Calculated properties

Calculations on Ba3B2Sn3O12 in P-62m with PBEsol yield a unit cell volume (20 atoms) of 276.2 Å³.
With MACE-MPA-0 (machine-learned potential), we obtain for ZrHfN2 in P4/mmm a conventional cell volume (4 atoms) of 47.76 Å³.